DFT results

formula, space group, theory, result
BiFO4S, C2/m, r2SCAN, electron Frohlich coupling 3.84; electron polaron binding 198 meV; electron polaron mass 2.0 m_e; hole Frohlich coupling 6.01; mean longitudinal polar phonon 49 meV
RuSSe, Pmn2_1, r2SCAN, electron Frohlich coupling 0.198; electron polaron binding 7.7 meV; electron polaron mass 0.62 m_e; hole Frohlich coupling 0.226; hole polaron binding 8.8 meV; hole polaron mass 0.92 m_e
O5SeTa, P1, r2SCAN, electron Frohlich coupling 3.78; electron polaron binding 253 meV; electron polaron mass 3.4 m_e; mean longitudinal polar phonon 63 meV
AgAl2CuSe4, I-42m, r2SCAN, electron Frohlich coupling 0.277; electron polaron binding 11 meV; electron polaron mass 0.17 m_e; hole Frohlich coupling 0.629; hole polaron binding 24 meV; hole polaron mass 1.0 m_e